compound, symmetry, functional, remark, result
GaCu2, I4/mmm, r²SCAN, -, cell volume 75.31 Å³; number of formula units Z 2
W2CoIn, Cmcm, r²SCAN, -, volume of the unit cell (16 atoms) 264.2 Å³; volume per atom 16.51 Å³
PbZnS2, R-3m, PBEsol, -, "unit cell volume (hexagonal axes, 12 atoms) 244.1 Å³"
Al3Se2S, Cm, PBE+D3(BJ), -, unit cell volume 565.3 Å³; number of atoms in the cell 24
BaCu2O4, P4/mnc, HSE06, -, unit-cell volume (14 atoms) 221.8 Å³
Zr2TeSe, P21/m, PBEsol, -, cell volume V 170.9 Å³; number of formula units Z 2; volume per atom 21.37 Å³
manganese(II) bromide, R-3m, r2SCAN+U+rVV10, -, "unit cell volume (hexagonal axes, 9 atoms) 242.5 Å³"
Co2Ni2Cu, Immm, PBEsol, -, unit-cell volume (10 atoms) 105.5 Å³
Ti2WB2, P4/mbm, r²SCAN, -, unit cell volume 114.8 Å³; number of atoms in the cell 10
ZnHfN2, P3m1, SCAN+rVV10, -, cell volume V 47.32 Å³; number of formula units Z 1
In3PAs2, P4/mmm, PBEsol, doubtful: the cell's symmetry or starting geometry may have kept it from a lower structure, unit cell volume 126.2 Å³; number of atoms in the cell 6
ZrTaC2, R-3m, r2SCAN+SOC, -, "volume of the unit cell (hexagonal axes, 12 atoms) 143.7 Å³"
LiGaTi2O6, Cm, PBEsol, -, volume of the conventional unit cell (Z = 2) 214.4 Å³; volume per atom 10.72 Å³
ordered In0.5Al0.5As0.75Sb0.25, R3m, r²SCAN, -, "volume of the conventional unit cell (hexagonal axes, 24 atoms) 650.7 Å³; volume per atom 27.11 Å³"
ilmenite-type magnesium metasilicate, -, r²SCAN, -, cell volume (hexagonal axes) 262.8 Å³; number of formula units Z 6
SrSi2, P4332, r²SCAN, -, unit cell volume 280.2 Å³; number of formula units Z 4
GdMnSi, P4/nmm, MACE-MPA-0 (machine-learned potential), -, unit cell volume 113.4 Å³; number of formula units Z 2
Ni2Cu49Ge6, R-3, r²SCAN, -, "volume of the conventional unit cell (hexagonal axes, 171 atoms) 2008 Å³"
Zr4Co2As5, P-3m1, r²SCAN, -, unit cell volume (Z = 1) 206.1 Å³
Ru2IrGa4, I4/mmm, r²SCAN, -, volume of the conventional unit cell (Z = 2) 209.6 Å³; volume per atom 14.97 Å³
lithium selenate, P4122, PBEsol, -, conventional cell volume (Z = 4) 273.1 Å³
Ni8AuAgSn2, P3m1, PBEsol, -, volume of the conventional unit cell (Z = 1) 155.2 Å³
indium niobate, P2/c, HSE06, -, cell volume V 144.1 Å³; number of formula units Z 2
MgCdGe2P4, I-4, PET-MAD-S 1.6 (machine-learned potential), -, volume of the conventional unit cell 357.4 Å³; number of formula units Z 2; volume per atom 22.34 Å³
PdAg3Zn4, Pmna, r²SCAN, -, unit-cell volume 245.0 Å³; number of atoms in the cell 16
Fe3CuSb8, P2/m, r²SCAN, -, cell volume V (Z = 1) 256.7 Å³
V3RuP4, Pmna, r²SCAN, -, unit cell volume (16 atoms) 213.8 Å³
SC16 aluminum arsenide, -, PET-OMat-S (machine-learned potential), -, cell volume (16 atoms) 346.2 Å³
W2AlC, P63/mmc, PBEsol, -, volume of the unit cell (8 atoms) 104.6 Å³
Ag3GaTe4, I-42m, r²SCAN, -, cell volume V (16 atoms) 493.0 Å³; volume per atom 30.81 Å³
ilmenite lithium niobate, -, PBE, -, "unit cell volume (hexagonal axes, Z = 6) 344.3 Å³"
Pd5AlSe, P4/mmm, r²SCAN, -, unit cell volume 110.2 Å³; number of formula units Z 1